Al5As5InP in #8 by DFT-PBEsol -> hole mass (harmonic mean over directions) 0.227 m_e, energy of mixing from Al5InP6 and Al5InAs6 in the Cm structure 0.369 meV/atom